Computed values

| compound | space group | method | result |
|---|---|---|---|
| Sr$_{2}$BiTiO$_{6}$ (strontium bismuth titanium oxide) | R$\bar{3}$ | DFT-r2SCAN | energy above hull 91 meV/atom; cohesive energy 5.39 eV/atom; states at Fermi level 0.23 per eV per atom; unenhanced Sommerfeld coefficient 5.4 mJ/(mol K²); density 6.40 g/cm³; formation energy with spin-orbit coupling -2.584 eV/atom |
| ZrTiPdAu | P4mm | DFT-r2SCAN | energy above hull 81 meV/atom; cohesive energy 5.03 eV/atom; states at Fermi level 0.51 per eV per atom; unenhanced Sommerfeld coefficient 4.76 mJ/(mol K²); density 10.35 g/cm³; formation energy with spin-orbit coupling -0.572 eV/atom |
| Ca$_{2}$Si$_{9}$B$_{36}$C | Cm | DFT-r2SCAN | energy above hull 21 meV/atom; cohesive energy 5.94 eV/atom; states at Fermi level 0.25 per eV per atom; unenhanced Sommerfeld coefficient 28.8 mJ/(mol K²); density 2.50 g/cm³ |
| Sr$_{4}$Ir intermetallic | Fdd2 | DFT-r2SCAN | energy above hull 32 meV/atom; cohesive energy 3.02 eV/atom; states at Fermi level 0.64 per eV per atom; unenhanced Sommerfeld coefficient 7.60 mJ/(mol K²); density 4.04 g/cm³; formation energy with spin-orbit coupling -0.132 eV/atom |
| Ca$_{5}$GaBi$_{6}$ intermetallic | C2/m | r2SCAN+rVV10 | energy above hull 105 meV/atom; cohesive energy 3.15 eV/atom; states at Fermi level 0.43 per eV per atom; unenhanced Sommerfeld coefficient 12.2 mJ/(mol K²); density 7.19 g/cm³; formation energy with spin-orbit coupling -0.692 eV/atom |
| Ca$_{2}$Ni$_{3}$PdP$_{4}$ (calcium nickel palladium phosphide) | P$\bar{4}$m2 | DFT-r2SCAN | energy above hull 56 meV/atom; cohesive energy 4.45 eV/atom; states at Fermi level 0.52 per eV per atom; unenhanced Sommerfeld coefficient 12.2 mJ/(mol K²); density 5.40 g/cm³ |
| Ti$_{2}$Hf$_{4}$C$_{3}$S$_{3}$ | C2/c | DFT-r2SCAN | energy above hull 14 meV/atom; cohesive energy 7.00 eV/atom; states at Fermi level 0.19 per eV per atom; unenhanced Sommerfeld coefficient 5.4 mJ/(mol K²); density 9.22 g/cm³; formation energy with spin-orbit coupling -1.452 eV/atom |
| Zr$_{3}$Mn$_{2}$Si$_{3}$ (zirconium manganese silicide) | Cmcm | DFT-r2SCAN | energy above hull 44 meV/atom; cohesive energy 5.47 eV/atom; states at Fermi level 0.35 per eV per atom; unenhanced Sommerfeld coefficient 6.64 mJ/(mol K²); density 5.83 g/cm³ |
| MgAgAl$_{2}$ intermetallic | Cmcm | DFT-r2SCAN | energy above hull 35 meV/atom; cohesive energy 3.02 eV/atom; states at Fermi level 0.28 per eV per atom; unenhanced Sommerfeld coefficient 2.64 mJ/(mol K²); density 4.24 g/cm³ |
| Ca$_{3}$RuGa$_{3}$Ge$_{2}$ (calcium ruthenium gallium germanide) | P$\bar{6}$2m | DFT-r2SCAN | energy above hull 116 meV/atom; cohesive energy 3.72 eV/atom; states at Fermi level 0.61 per eV per atom; unenhanced Sommerfeld coefficient 12.96 mJ/(mol K²); density 5.31 g/cm³ |
| Ti$_{4}$SbN$_{2}$S | P$\bar{6}$m2 | DFT-r2SCAN | energy above hull 69 meV/atom; cohesive energy 5.68 eV/atom; states at Fermi level 0.47 per eV per atom; unenhanced Sommerfeld coefficient 8.88 mJ/(mol K²); density 5.82 g/cm³; formation energy with spin-orbit coupling -1.456 eV/atom |
| Sr$_{3}$Mg$_{4}$Pt$_{4}$ intermetallic | Immm | DFT-r2SCAN | energy above hull 35 meV/atom; cohesive energy 3.97 eV/atom; states at Fermi level 0.34 per eV per atom; unenhanced Sommerfeld coefficient 8.7 mJ/(mol K²); density 7.55 g/cm³; formation energy with spin-orbit coupling -0.748 eV/atom |
| Ca$_{2}$YMgO (calcium yttrium magnesium oxide) | P4/mmm | DFT-r2SCAN | energy above hull 89 meV/atom; cohesive energy 3.81 eV/atom; states at Fermi level 0.39 per eV per atom; unenhanced Sommerfeld coefficient 4.60 mJ/(mol K²); density 2.88 g/cm³ |
| Ca$_{2}$PdBi$_{2}$ intermetallic | C2/m | r2SCAN+rVV10 | energy above hull 55 meV/atom; cohesive energy 3.61 eV/atom; states at Fermi level 0.38 per eV per atom; unenhanced Sommerfeld coefficient 4.45 mJ/(mol K²); density 7.38 g/cm³; formation energy with spin-orbit coupling -0.795 eV/atom |
| Ti6AuSb2 | P-62m | DFT-r2SCAN | energy above hull 56 meV/atom; cohesive energy 4.53 eV/atom; states at Fermi level 0.74 per eV per atom; unenhanced Sommerfeld coefficient 15.75 mJ/(mol K²); density 7.31 g/cm³; formation energy with spin-orbit coupling -0.474 eV/atom |
| Cu$_{2}$SrSbAs | P4/nmm | DFT-r2SCAN | energy above hull 12 meV/atom; cohesive energy 3.55 eV/atom; states at Fermi level 0.35 per eV per atom; unenhanced Sommerfeld coefficient 4.15 mJ/(mol K²); density 6.65 g/cm³; formation energy with spin-orbit coupling -0.554 eV/atom |